| formula | space group | functional | number of electrons in occupied 4p states per Rb atom | band center ε_4p − E_F of occupied Rb states [eV] | number of electrons in occupied 3d states per Sc atom | band center ε_3d − E_F of occupied Sc states [eV] | number of electrons in occupied 5d states per Au atom | band center ε_5d − E_F of occupied Au states [eV] |
|---|---|---|---|---|---|---|---|---|
| RbScAu2Sb2 | P-3m1 | r²SCAN+rVV10 | 6.0 | -12.30 | 1.8 | -2.65 | 9.7 | -5.22 |